Simulation summary

| Formula | Space group | Theory | Magnetic moment per atom [Bohr magnetons per atom] |
|---|---|---|---|
| arsenopyrite-type RuSbTe | P2_1/c | optB86b-vdW | 0.0 |
| cubic Cs2AgRhF6 | Fm-3m | r2SCAN+rVV10 | 0.0 |
| cubic Fr2TeAt6 | Fm-3m | r2SCAN+rVV10 | 0.0 |
| monoclinic RbNaMgO2 | C2/c | DFT (r2SCAN) | 0.0 |